With r2SCAN+rVV10 with HSE06 band edges, we obtain for interstitial S in MgHg3S4 in P-43m (in the growth that favours it most) (remark: further charges may be stable) a defect formation energy with E_F halfway between the VBM and CBM of 1.24 eV.
Calculations on CuIn in #194 with PBEsol yield a mean atomic volume of 18 Å³ per atom.
With r²SCAN, we obtain for silver potassium carbonate in #73 an energy spacing of the two uppermost valence bands of 0.00 eV.
Calculations on InNaSb4 in #22 with HSE06 yield a calculated E_g^dir of 1.52 eV.
Calculations on SrCa2P2 in P-3m1 with r²SCAN yield a mean atomic volume of 29 Å³ per atom.
With r2SCAN with HSE06 band edges, we obtain for substitutional Br in diamond-cubic germanium in #227 (in the growth limit that most favours this defect) (remark: further charges may be stable) a formation energy E_f of the defect with charge +3 for a Fermi level at the top of the valence band of 3.89 eV, a formation energy E_f of the defect with charge +2 for a Fermi level at the top of the valence band of 3.43 eV, a formation energy E_f of the defect with charge +1 for a Fermi level at the top of the valence band of 3.45 eV, a formation energy E_f of the defect with charge 0 for a Fermi level at the top of the valence band of 3.81 eV and a formation energy E_f of the defect with charge -1 for a Fermi level at the top of the valence band of 4.20 eV.
Calculations on C20H36N6NiS2 in P-1 with r2SCAN+rVV10 yield a calculated energy band gap of 2.5 eV.
With r2SCAN+rVV10, we obtain for a-ZrO2-TiO2 (molar ratio 90:10) (remark: a learned potential made the glass) a mass density (ρ) of 5.43 g/cm3.
Calculations on MgAs2 in I4122 with r2SCAN+rVV10 yield a formation enthalpy of -0.4 eV/atom.
Calculations on Co4FeTa in #216 with HSE06 (remark: doubtful: it includes the strain energy of another functional's geometry) yield a formation enthalpy of 0.0 eV/atom.
Calculations on ordered SrMg0.25Zn0.75 in #25 with r²SCAN yield a mean atomic volume of 33 Å³ per atom.
With r2SCAN with HSE06 band edges, we obtain for F replacing O in InBa2SbO6 in #225 (remark: further charges may be stable) an ε(1+/0) − E_v of 2.61 eV and an E_c − ε(1+/0) of 0.01 eV.